Computed values

Crystal	Symmetry	System	Theory	Result
Ba2 F5 O8 Si2 Y3	Pba2, no. 32	600 K	DFT (r2SCAN)	third-order anharmonic force in classically sampled thermal configurations as a percent of the harmonic force 21; percent of heat-carrying phonon scattering due to four-phonon processes 18; wave-like tunneling share of κL in percent 56
Ca5Si2O8(SO4)	Pnma	at 300 K	DFT (r2SCAN)	third-order anharmonic force in classically sampled thermal configurations as a percent of the harmonic force 14
Bi2 Hf1 Ni4 Sb2 Zr2	I-42m, no. 121	300 K	DFT (r2SCAN)	third-order anharmonic force in classically sampled thermal configurations as a percent of the harmonic force 13; percent of heat-carrying phonon scattering due to four-phonon processes 2; wave-like tunneling share of κL in percent 2
α-MgCl2	R-3m	at 600 K	r2SCAN+rVV10	third-order anharmonic force in classically sampled thermal configurations as a percent of the harmonic force 29; percent of heat-carrying phonon scattering due to four-phonon processes 16; wave-like tunneling share of κL in percent 5
Bi1 F6 Li1	R-3, no. 148	300 K	DFT (r2SCAN)	third-order anharmonic force in classically sampled thermal configurations as a percent of the harmonic force 20; percent of heat-carrying phonon scattering due to four-phonon processes 14; wave-like tunneling share of κL in percent 14
Ga1 Ge1 O3	P-31m, no. 162	300 K	DFT (r2SCAN)	third-order anharmonic force in classically sampled thermal configurations as a percent of the harmonic force 14; percent of heat-carrying phonon scattering due to four-phonon processes 3; wave-like tunneling share of κL in percent 2
MoPO4	Cmcm	at 600 K	r2SCAN+U	third-order anharmonic force in classically sampled thermal configurations as a percent of the harmonic force 18; percent of heat-carrying phonon scattering due to four-phonon processes 10; wave-like tunneling share of κL in percent 3
Li2ZnW2O8	P-1	at 600 K	DFT (r2SCAN)	third-order anharmonic force in classically sampled thermal configurations as a percent of the harmonic force 21; percent of heat-carrying phonon scattering due to four-phonon processes 20; wave-like tunneling share of κL in percent 34